DFT results

- monoclinic Mn₂GeBr₆ in C2/m, atomically thin sheet, 2 ML: rVV10 surface ionization energy 6.1 eV
- green phase BaY₂CuO₅, (0 1 1) slab, Cu termination above 2 O, from the bulk band edges: r2SCAN meta-GGA surface ionization energy 4.7 eV
- rhombohedral CdHgZn₃Te₅ in R3m, (112̄0) slab, 6.6 Å thick film: DFT (PBEsol) surface ionization energy 5.2 eV
- Ga2GeSe in I-42d, (101) surface, ending in half a plane of Ga over Ge, from the bulk band edges: HSE06 hybrid DFT surface ionization energy 5.0 eV
- monoclinic KMnF₄·H₂O in C2/c, (1 0 1̄) slab, H termination above HO, from the bulk band edges: HSE06 hybrid DFT surface ionization energy 7.5 eV
- argyrodite Ag₈GeS₆, (1 0 0) slab: r2SCAN meta-GGA surface ionization energy 5.5 eV
- monoclinic YAsP₄ in P2₁/m, (0 1 0) slab, YAs termination above P, from the bulk band edges: r2SCAN meta-GGA surface ionization energy 4.6 eV
- orthorhombic ordered ZnTe₀.₈S₀.₂ in Imm2, (0 1 0) slab, Te termination above Zn and Zn, from the bulk band edges: r²SCAN+rVV10 surface ionization energy 5.2 eV
- monoclinic Tl₂Hg₃S₄ in C2/c, (2 0 1̄) slab, S termination above Hg and Tl, from the bulk band edges: HSE06 hybrid DFT surface ionization energy 6.0 eV
- triclinic CaSi₂B₂O₈ in P1̄, (1 1̄ 0) slab, 2 B termination above CaO₄, from the bulk band edges: r2SCAN meta-GGA surface ionization energy 6.4 eV
- monoclinic LiBS₂O₈ in Pc, (0 0 1) slab, a half-occupied layer of O termination above O, a half-occupied layer of O and S, from the bulk band edges: r2SCAN meta-GGA surface ionization energy 10.0 eV
- Ag2ZrTeO6 in R-3, (11-23) surface: r2SCAN meta-GGA surface ionization energy 5.2 eV
- tetragonal Ag₂ZnSiTe₄ in I4̄, (1 1 2) slab, Te termination above 2 Te, from the bulk band edges: r²SCAN+rVV10 surface ionization energy 5.4 eV
- orthorhombic ZrSnS₃Se in Pmn2₁, atomically thin sheet, 3 ML: r²SCAN+D3(BJ)-ATM (remark: doubtful) surface ionization energy 6.6 eV
- Ag2VO2(PO4) in C2/m, (100) surface, ending in O over O, from the bulk band edges: r2SCAN meta-GGA surface ionization energy 7.4 eV
- chekhovichite (Bi₂Te₂O₅(TeO₃)₂), (0 0 1) slab, O termination above a half-occupied layer of Te₄O₂ and O, from the bulk band edges: HSE06 hybrid DFT surface ionization energy 6.0 eV
- monoclinic K₂Ca(SO₄)₂·H₂O in P2₁/m, (0 0 1) slab, O termination above O and S, from the bulk band edges: r2SCAN meta-GGA surface ionization energy 7.1 eV
- BeGeN2 in Pna21, (100) surface, ending in BeGeN2 over BeGeN2, from the bulk band edges: r2SCAN meta-GGA surface ionization energy 6.2 eV
- orthorhombic (ClF₂)(BF₄) in Amm2, (0 1 0) slab: r²SCAN+rVV10 surface ionization energy 9.9 eV
- monoclinic In₄(P₂S₆)₃ in P2₁/c, (1 0 1) slab, 2 S (out of In₂P₂S₆) termination above PS₃ (out of InP₂S₆), InPS₃ (out of InP₂S₆), In₂P₂S₄ (out of In₂P₂S₆) and InP₂S₆, from the bulk band edges: r²SCAN+rVV10 surface ionization energy 6.5 eV
- rhombohedral AuAlO₂ in R3̄m, (011̄2) slab: r2SCAN meta-GGA surface ionization energy 4.7 eV
- tetragonal Si₂BP in I4̄2d, (1 0 1) slab, a half-occupied layer of Si termination above P, from the bulk band edges: r2SCAN meta-GGA surface ionization energy 5.2 eV
- trigonal InGeSe₃ in P3̄1m, (101̄3) slab, Se termination above Se, Ge (out of GeSe), Se (out of GeSe), In, Se and Se, from the bulk band edges: r²SCAN+rVV10 surface ionization energy 6.0 eV
- tetragonal Zn₃BeSe₄ in I4̄2m, (1 1 0) slab, ZnBeSe₂ termination above Se, from the bulk band edges: HSE06 hybrid DFT surface ionization energy 6.4 eV